DFT results

PBE predicts that TbSI (Cmcm) has a conventional cell volume (12 atoms) of 492.2 Å³.